{"compound": "rhombohedral In4ZrS8", "space_group": "R3m, No. 160", "method": "r2SCAN+rVV10", "bulk elastic modulus [GPa]": 58}